Computed values

formula & symmetry & method & conventional cell volume (8 atoms) [Å³] & volume per atom [Å³] \\
\hline
PtFe & C2/m & GGA-PBEsol & 107.5 & 13.44 \\